First-principles data

- BaRh2Zn3 (space group P6/mmm): r2SCAN+rVV10 total magnetic moment per formula unit 0.00 μB